Simulation summary

1. BePbAs2 (R3m): PBE volume of the conventional unit cell (hexagonal axes, 12 atoms) 290.0 Å³
2. Sn₂InCo (P2₁/m): r²SCAN volume of the conventional unit cell (Z = 4) 346.2 Å³
3. RuTi (P4/mmm): optB88-vdW volume of the conventional unit cell 29.10 Å³, number of formula units Z 1
4. In₃ZrHf₅Mg₃ (P1̄): r²SCAN volume of the conventional unit cell (12 atoms) 255.9 Å³, volume per atom 21.32 Å³
5. Hf₄S₄Se₃Te (P3m1): r²SCAN+D3(BJ) volume of the conventional unit cell 290.8 Å³, number of formula units Z 1
6. Zr3Co (Cmcm): r²SCAN volume of the conventional unit cell 319.0 Å³, number of formula units Z 4
7. TiSi₂C₃ (Imm2): HSE06 volume of the conventional unit cell 134.2 Å³, number of atoms in the cell 12, volume per atom 11.18 Å³
8. Tl2LaCl5 (Pnma): r²SCAN+rVV10 volume of the conventional unit cell 903.0 Å³, number of atoms in the cell 32, volume per atom 28.22 Å³
9. Ni₄Fe (I4/m): r²SCAN volume of the conventional unit cell 107.8 Å³, number of atoms in the cell 10
10. BiMg₂AsO₆ (Cmcm): PBEsol volume of the conventional unit cell 524.9 Å³, number of atoms in the cell 40, volume per atom 13.12 Å³
11. Ta₅C₄ (I4/m): r²SCAN volume of the conventional unit cell (Z = 2) 217.8 Å³
12. Au2Cu2SnBi (Cmcm): PET-OMat-S (machine-learned potential) volume of the conventional unit cell (Z = 4) 472.6 Å³
13. Ir₂SrBaGe₆ (Amm2): PBEsol volume of the conventional unit cell 406.5 Å³, number of atoms in the cell 20
14. Nb₂MnO₆ (Pbcn): revPBE volume of the conventional unit cell 440.6 Å³, number of atoms in the cell 36, volume per atom 12.24 Å³
15. Pt₂MgCaSi₂ (P3̄m1): r²SCAN volume of the conventional unit cell (6 atoms) 108.4 Å³
16. NiHg₇Rb₁₆F₃₂ (Pmmm): r²SCAN0 volume of the conventional unit cell 1106 Å³, number of atoms in the cell 56, volume per atom 19.75 Å³